crystal  space group  method  unit cell volume (16 atoms) [Å³]
magnesium cadmium mercury sulfide MgCd2HgS4  I-42m, No. 121  DFT-r2SCAN  397.4